Computed values

With r2SCAN + spin-orbit coupling, we obtain for hole transport in tetragonal GaRh₅Mg₂B₂ [No. 127] (remark: The undoped crystal's own electrons and holes change the coefficient by 10 μV/K or more up to 10²¹ per cm³ at 300 K, up to 10²¹ at 600 K and up to 10²¹ at 900 K, and the second set's often at heavier doping and lower temperature too. Those values hang on the overlap, and on giving electrons and holes the same relaxation time. r2SCAN can close a real gap) a Seebeck coefficient at 900 K (doping 1e+18 per cm³) of 25 μV/K, a Seebeck coefficient at 900 K (doping 1e+19 per cm³) of 25 μV/K, a Seebeck coefficient at 900 K (doping 1e+20 per cm³) of 25 μV/K and a Seebeck coefficient at 900 K (doping 1e+21 per cm³) of 22 μV/K.
Calculations on hole transport in monoclinic Al₂Ba₃S₆ [No. 15] with r2SCAN + spin-orbit coupling yield a Seebeck coefficient at 900 K (doping 1e+18 per cm³) of 732 μV/K, a Seebeck coefficient at 900 K (doping 1e+19 per cm³) of 534 μV/K, a Seebeck coefficient at 900 K (doping 1e+20 per cm³) of 338 μV/K and a Seebeck coefficient at 900 K (doping 1e+21 per cm³) of 153 μV/K.
With r2SCAN + spin-orbit coupling, we obtain for hole transport in monoclinic Ti₃O₃N₂ [No. 8] a Seebeck coefficient at 900 K (doping 1e+18 per cm³) of 835 μV/K, a Seebeck coefficient at 900 K (doping 1e+19 per cm³) of 637 μV/K, a Seebeck coefficient at 900 K (doping 1e+20 per cm³) of 440 μV/K and a Seebeck coefficient at 900 K (doping 1e+21 per cm³) of 249 μV/K.
With r2SCAN + spin-orbit coupling, we obtain for hole transport in tetragonal In₄GeSb₂Te [No. 121] (remark: The undoped crystal's own electrons and holes change the coefficient by 10 μV/K or more up to 10¹⁹ per cm³ at 300 K, up to 10¹⁹ at 600 K and up to 10¹⁹ at 900 K, and the second set's often at heavier doping and lower temperature too. Those values, of which some even have their sign reversed, hang on the gap, and on giving electrons and holes the same relaxation time. r2SCAN usually makes a gap too narrow. HSE06 gives these bands a gap of 0.22 eV) a Seebeck coefficient at 900 K (doping 1e+18 per cm³) of -57 μV/K, a Seebeck coefficient at 900 K (doping 1e+19 per cm³) of 84 μV/K, a Seebeck coefficient at 900 K (doping 1e+20 per cm³) of 198 μV/K and a Seebeck coefficient at 900 K (doping 1e+21 per cm³) of 88 μV/K.
Calculations on hole transport in monoclinic tin hexaselenohypodiphosphate [No. 14] with r2SCAN + spin-orbit coupling (remark: The undoped crystal's own electrons and holes change the coefficient by 10 μV/K or more up to 10¹⁸ per cm³ at 900 K, and the second set's often at heavier doping and lower temperature too. Those values hang on the gap, and on giving electrons and holes the same relaxation time. r2SCAN usually makes a gap too narrow. HSE06 gives these bands a gap of 1.67 eV) yield a Seebeck coefficient at 900 K (doping 1e+18 per cm³) of 711 μV/K, a Seebeck coefficient at 900 K (doping 1e+19 per cm³) of 528 μV/K, a Seebeck coefficient at 900 K (doping 1e+20 per cm³) of 332 μV/K and a Seebeck coefficient at 900 K (doping 1e+21 per cm³) of 145 μV/K.
Calculations on electrons in Ba5As2OS [Cmc21] with HSE06 + spin-orbit coupling yield a Seebeck coefficient at 900 K (doping 1e+18 per cm³) of -548 μV/K, a Seebeck coefficient at 900 K (doping 1e+19 per cm³) of -354 μV/K and a Seebeck coefficient at 900 K (doping 1e+20 per cm³) of -169 μV/K.
With HSE06 + spin-orbit coupling, we obtain for n-type carriers in rhombohedral CaZnC₂O₆ [No. 148] a Seebeck coefficient at 900 K (doping 1e+18 per cm³) of -647 μV/K, a Seebeck coefficient at 900 K (doping 1e+19 per cm³) of -449 μV/K, a Seebeck coefficient at 900 K (doping 1e+20 per cm³) of -255 μV/K and a Seebeck coefficient at 900 K (doping 1e+21 per cm³) of -92 μV/K.
With r2SCAN + spin-orbit coupling, we obtain for n-type carriers in rhombohedral SnGeO₃ [No. 148] a Seebeck coefficient at 900 K (doping 1e+18 per cm³) of -734 μV/K, a Seebeck coefficient at 900 K (doping 1e+19 per cm³) of -536 μV/K, a Seebeck coefficient at 900 K (doping 1e+20 per cm³) of -338 μV/K and a Seebeck coefficient at 900 K (doping 1e+21 per cm³) of -142 μV/K.
With HSE06 + spin-orbit coupling, we obtain for n-type carriers in rhombohedral Zr₃HfS₈ [No. 166] a Seebeck coefficient at 900 K (doping 1e+18 per cm³) of -691 μV/K, a Seebeck coefficient at 900 K (doping 1e+19 per cm³) of -493 μV/K, a Seebeck coefficient at 900 K (doping 1e+20 per cm³) of -298 μV/K and a Seebeck coefficient at 900 K (doping 1e+21 per cm³) of -125 μV/K.
Calculations on n-type carriers in triclinic Ba₃Si₂B₆O₁₆ [No. 2] with HSE06 + spin-orbit coupling yield a Seebeck coefficient at 900 K (doping 1e+18 per cm³) of -578 μV/K, a Seebeck coefficient at 900 K (doping 1e+19 per cm³) of -381 μV/K, a Seebeck coefficient at 900 K (doping 1e+20 per cm³) of -196 μV/K and a Seebeck coefficient at 900 K (doping 1e+21 per cm³) of -72 μV/K.
With r2SCAN + spin-orbit coupling, we obtain for n-type carriers in tetragonal CuSrSeF [No. 129] a Seebeck coefficient at 900 K (doping 1e+18 per cm³) of -484 μV/K, a Seebeck coefficient at 900 K (doping 1e+19 per cm³) of -289 μV/K and a Seebeck coefficient at 900 K (doping 1e+20 per cm³) of -121 μV/K.
Calculations on n-type carriers in perovskite potassium magnesium hydride with HSE06 + spin-orbit coupling yield a Seebeck coefficient at 900 K (doping 1e+18 per cm³) of -503 μV/K, a Seebeck coefficient at 900 K (doping 1e+19 per cm³) of -307 μV/K and a Seebeck coefficient at 900 K (doping 1e+20 per cm³) of -131 μV/K.
Calculations on electrons in YZnPO [R-3m] with r2SCAN + spin-orbit coupling yield a Seebeck coefficient at 900 K (doping 1e+18 per cm³) of -745 μV/K, a Seebeck coefficient at 900 K (doping 1e+19 per cm³) of -547 μV/K, a Seebeck coefficient at 900 K (doping 1e+20 per cm³) of -349 μV/K and a Seebeck coefficient at 900 K (doping 1e+21 per cm³) of -157 μV/K.
With HSE06, we obtain for electrons in NaDySe2 [R-3m] a Seebeck coefficient at 900 K (doping 1e+18 per cm³) of -665 μV/K, a Seebeck coefficient at 900 K (doping 1e+19 per cm³) of -468 μV/K, a Seebeck coefficient at 900 K (doping 1e+20 per cm³) of -273 μV/K and a Seebeck coefficient at 900 K (doping 1e+21 per cm³) of -110 μV/K.
Calculations on hole transport in tetragonal Ti₂Nd₂O₅S₂ [No. 139] with HSE06 yield a Seebeck coefficient at 900 K (doping 1e+18 per cm³) of 688 μV/K, a Seebeck coefficient at 900 K (doping 1e+19 per cm³) of 490 μV/K, a Seebeck coefficient at 900 K (doping 1e+20 per cm³) of 295 μV/K and a Seebeck coefficient at 900 K (doping 1e+21 per cm³) of 135 μV/K.
With r2SCAN + spin-orbit coupling, we obtain for n-type carriers in tugtupite (AlBeNa₄Si₄O₁₂Cl) a Seebeck coefficient at 900 K (doping 1e+18 per cm³) of -550 μV/K, a Seebeck coefficient at 900 K (doping 1e+19 per cm³) of -353 μV/K and a Seebeck coefficient at 900 K (doping 1e+20 per cm³) of -168 μV/K.
Calculations on hole transport in monoclinic β-molybdic anhydride with HSE06 + spin-orbit coupling yield a Seebeck coefficient at 900 K (doping 1e+18 per cm³) of 843 μV/K, a Seebeck coefficient at 900 K (doping 1e+19 per cm³) of 645 μV/K, a Seebeck coefficient at 900 K (doping 1e+20 per cm³) of 446 μV/K and a Seebeck coefficient at 900 K (doping 1e+21 per cm³) of 248 μV/K.
With r2SCAN + spin-orbit coupling, we obtain for holes in CuNb3O8 [P21/c] (remark: The undoped crystal's own electrons and holes change the coefficient by 10 μV/K or more up to 10¹⁹ per cm³ at 600 K and up to 10²⁰ at 900 K, and the second set's often at heavier doping and lower temperature too. Those values, of which some even have their sign reversed, hang on the gap, and on giving electrons and holes the same relaxation time. r2SCAN usually makes a gap too narrow. HSE06 gives these bands a gap of 1.76 eV; The holes are so heavy that they may hop rather than move in bands, which the calculation assumes) a Seebeck coefficient at 900 K (doping 1e+18 per cm³) of -175 μV/K, a Seebeck coefficient at 900 K (doping 1e+20 per cm³) of 372 μV/K and a Seebeck coefficient at 900 K (doping 1e+21 per cm³) of 224 μV/K.
With HSE06 + spin-orbit coupling, we obtain for n-type carriers in monoclinic TiTe₂O₆ [No. 14] a Seebeck coefficient at 900 K (doping 1e+18 per cm³) of -721 μV/K, a Seebeck coefficient at 900 K (doping 1e+19 per cm³) of -524 μV/K, a Seebeck coefficient at 900 K (doping 1e+20 per cm³) of -331 μV/K and a Seebeck coefficient at 900 K (doping 1e+21 per cm³) of -164 μV/K.
Calculations on n-type carriers in cubic BaGe₂S₅ [No. 227] with r2SCAN + spin-orbit coupling yield a Seebeck coefficient at 900 K (doping 1e+18 per cm³) of -718 μV/K, a Seebeck coefficient at 900 K (doping 1e+19 per cm³) of -520 μV/K, a Seebeck coefficient at 900 K (doping 1e+20 per cm³) of -322 μV/K and a Seebeck coefficient at 900 K (doping 1e+21 per cm³) of -132 μV/K.
Calculations on n-type carriers in hexagonal hafnium(IV) sulfide [No. 194] with r2SCAN + spin-orbit coupling yield a Seebeck coefficient at 900 K (doping 1e+18 per cm³) of -694 μV/K, a Seebeck coefficient at 900 K (doping 1e+19 per cm³) of -502 μV/K, a Seebeck coefficient at 900 K (doping 1e+20 per cm³) of -307 μV/K and a Seebeck coefficient at 900 K (doping 1e+21 per cm³) of -136 μV/K.
With r2SCAN + spin-orbit coupling, we obtain for hole transport in trigonal ZnCa₃Ge₅O₁₄ [No. 150] (remark: The holes are so heavy that they may hop rather than move in bands, which the calculation assumes) a Seebeck coefficient at 900 K (doping 1e+18 per cm³) of 815 μV/K, a Seebeck coefficient at 900 K (doping 1e+19 per cm³) of 616 μV/K, a Seebeck coefficient at 900 K (doping 1e+20 per cm³) of 417 μV/K and a Seebeck coefficient at 900 K (doping 1e+21 per cm³) of 214 μV/K.
With HSE06 + spin-orbit coupling, we obtain for n-type carriers in orthorhombic In₄SeS₃ [No. 31] a Seebeck coefficient at 900 K (doping 1e+18 per cm³) of -551 μV/K, a Seebeck coefficient at 900 K (doping 1e+19 per cm³) of -354 μV/K and a Seebeck coefficient at 900 K (doping 1e+20 per cm³) of -172 μV/K.
With HSE06 + spin-orbit coupling, we obtain for hole transport in orthorhombic CuYSrTe₃ [No. 63] a Seebeck coefficient at 900 K (doping 1e+18 per cm³) of 558 μV/K, a Seebeck coefficient at 900 K (doping 1e+19 per cm³) of 382 μV/K, a Seebeck coefficient at 900 K (doping 1e+20 per cm³) of 204 μV/K and a Seebeck coefficient at 900 K (doping 1e+21 per cm³) of 64 μV/K.
With r2SCAN + spin-orbit coupling, we obtain for n-type carriers in orthorhombic digallium pentatelluride [No. 36] (remark: The undoped crystal's own electrons and holes change the coefficient by 10 μV/K or more up to 10¹⁹ per cm³ at 900 K, and the second set's often at heavier doping and lower temperature too. Those values hang on the gap, and on giving electrons and holes the same relaxation time. r2SCAN usually makes a gap too narrow) a Seebeck coefficient at 900 K (doping 1e+18 per cm³) of -332 μV/K, a Seebeck coefficient at 900 K (doping 1e+19 per cm³) of -444 μV/K, a Seebeck coefficient at 900 K (doping 1e+20 per cm³) of -257 μV/K and a Seebeck coefficient at 900 K (doping 1e+21 per cm³) of -74 μV/K.
Calculations on hole transport in monoclinic strontium dioxide [No. 15] with r2SCAN + spin-orbit coupling yield a Seebeck coefficient at 900 K (doping 1e+18 per cm³) of 901 μV/K, a Seebeck coefficient at 900 K (doping 1e+19 per cm³) of 703 μV/K, a Seebeck coefficient at 900 K (doping 1e+20 per cm³) of 504 μV/K and a Seebeck coefficient at 900 K (doping 1e+21 per cm³) of 306 μV/K.
Calculations on holes in CaInAlF6 [P312] with r2SCAN + spin-orbit coupling yield a Seebeck coefficient at 900 K (doping 1e+18 per cm³) of 792 μV/K, a Seebeck coefficient at 900 K (doping 1e+19 per cm³) of 593 μV/K, a Seebeck coefficient at 900 K (doping 1e+20 per cm³) of 395 μV/K and a Seebeck coefficient at 900 K (doping 1e+21 per cm³) of 200 μV/K.
With HSE06 + spin-orbit coupling, we obtain for n-type carriers in monoclinic HgAg₂GeTe₃S [No. 8] a Seebeck coefficient at 900 K (doping 1e+18 per cm³) of -399 μV/K, a Seebeck coefficient at 900 K (doping 1e+19 per cm³) of -316 μV/K and a Seebeck coefficient at 900 K (doping 1e+20 per cm³) of -172 μV/K.
With HSE06 + spin-orbit coupling, we obtain for hole transport in orthorhombic palladium(IV) fluoride [No. 43] (remark: The holes are so heavy that they may hop rather than move in bands, which the calculation assumes) a Seebeck coefficient at 900 K (doping 1e+18 per cm³) of 879 μV/K, a Seebeck coefficient at 900 K (doping 1e+19 per cm³) of 681 μV/K, a Seebeck coefficient at 900 K (doping 1e+20 per cm³) of 482 μV/K and a Seebeck coefficient at 900 K (doping 1e+21 per cm³) of 284 μV/K.
With HSE06 + spin-orbit coupling, we obtain for n-type carriers in keatite (silicon(IV) oxide) [No. 96] a Seebeck coefficient at 900 K (doping 1e+18 per cm³) of -553 μV/K, a Seebeck coefficient at 900 K (doping 1e+19 per cm³) of -356 μV/K and a Seebeck coefficient at 900 K (doping 1e+20 per cm³) of -172 μV/K.
Calculations on n-type carriers in trigonal InNa₃Cl₆ [No. 163] with r2SCAN + spin-orbit coupling yield a Seebeck coefficient at 900 K (doping 1e+18 per cm³) of -605 μV/K, a Seebeck coefficient at 900 K (doping 1e+19 per cm³) of -407 μV/K and a Seebeck coefficient at 900 K (doping 1e+20 per cm³) of -214 μV/K.
With HSE06 + spin-orbit coupling, we obtain for n-type carriers in tetragonal copper magnesium tin sulfide [No. 121] a Seebeck coefficient at 900 K (doping 1e+18 per cm³) of -454 μV/K, a Seebeck coefficient at 900 K (doping 1e+19 per cm³) of -263 μV/K and a Seebeck coefficient at 900 K (doping 1e+20 per cm³) of -113 μV/K.